Calculated properties

At the LDA level, NpCuPO (P4/nmm) shows a cell volume V of 108.6 Å³ and a number of atoms in the cell of 8.
At the HSE level, BaCuPS4 (I-4) shows a cell volume V (14 atoms) of 375.8 Å³.
At the r2SCAN+U+rVV10 level, O47 W17 (P2/m) shows a cell volume V of 861.4 Å³, a number of atoms in the cell of 64 and a volume per atom of 13.46 Å³.
According to PET-OMAD-S (machine-learned potential), ordered Hf0.25Ti0.75N (Pm-3m) has a cell volume V (8 atoms) of 79.22 Å³.
At the r2SCAN+SOC level, Nb2 Ru3 Ti2 W1 (P4mm) shows a cell volume V of 123.7 Å³ and a number of formula units Z of 1.
According to HSE, Ca7Bi3O2 (I4/mmm) has a cell volume V of 611.5 Å³ and a number of formula units Z of 2.
At the r²SCAN level, CaLaMgAg (F-43m) shows a cell volume V (Z = 4) of 457.0 Å³.
According to GGA-PBE, Al1 H7 K1 Mn1 (Cmme) has a cell volume V of 365.6 Å³ and a number of formula units Z of 4.
At the r²SCAN level, InSb2Se (P-1) shows a cell volume V of 278.0 Å³, a number of atoms in the cell of 8 and a volume per atom of 34.75 Å³.
According to r²SCAN, Ni4 Pt1 (I4/m) has a cell volume V (Z = 2) of 115.8 Å³ and a volume per atom of 11.58 Å³.
At the SevenNet-0 (machine-learned potential) level, Ca1 O2 (I4/mmm) shows a cell volume V (6 atoms) of 75.06 Å³.
At the HSE level, B8 Cr1 W1 (Pmmm) shows a cell volume V (Z = 1) of 78.95 Å³ and a volume per atom of 7.895 Å³.
At the LDA level, Mo5 S13 V2 (R3) shows a cell volume V (hexagonal axes) of 1970 Å³, a number of atoms in the cell of 120 and a volume per atom of 16.42 Å³.
At the GGA-PBEsol level, Ge2 Ni3 Pt1 (P-6m2) shows a cell volume V (6 atoms) of 75.91 Å³.
According to HSE, Al3 N5 Zn1 Zr1 (R3m) has a cell volume V (hexagonal axes) of 333.9 Å³ and a number of formula units Z of 3.
According to GGA-PBEsol, Cd1 Mg1 Se3 Te1 Zn2 (Pm) has a cell volume V of 418.9 Å³ and a number of atoms in the cell of 16.